First-principles data

We ran DFT (r2SCAN) on Mg3RhCu [Cmcm] and found that its orbital-resolved DOS at EF for Rh 4d (eV⁻¹ per Rh atom) is 0.50 and its orbital-resolved DOS at EF for Cu 3d (eV⁻¹ per Cu atom) is 0.082.
When Ca2RhAu3Ge4 [P-4m2] is calculated with DFT (r2SCAN), the orbital-resolved DOS at EF for Ca 3d (eV⁻¹ per Ca atom) is 0.36, the orbital-resolved DOS at EF for Rh 4d (eV⁻¹ per Rh atom) is 1.22, the orbital-resolved DOS at EF for Au 5d (eV⁻¹ per Au atom) is 0.15, the orbital-resolved DOS at EF for Ge 4s (eV⁻¹ per Ge atom) is 0.077 and the orbital-resolved DOS at EF for Ge 4p (eV⁻¹ per Ge atom) is 0.49.
When Ba5Pd2Au5 [C2/m] is calculated with DFT (r2SCAN), the orbital-resolved DOS at EF for Ba 5d (eV⁻¹ per Ba atom) is 0.67, the orbital-resolved DOS at EF for Pd 4d (eV⁻¹ per Pd atom) is 0.15 and the orbital-resolved DOS at EF for Au 5d (eV⁻¹ per Au atom) is 0.051.
When Ca8PtIn2 [C2/m] is calculated with DFT (r2SCAN), the orbital-resolved DOS at EF for Ca 3d (eV⁻¹ per Ca atom) is 0.59, the orbital-resolved DOS at EF for Pt 5d (eV⁻¹ per Pt atom) is 0.066, the orbital-resolved DOS at EF for In 5s (eV⁻¹ per In atom) is 0.022 and the orbital-resolved DOS at EF for In 5p (eV⁻¹ per In atom) is 0.85.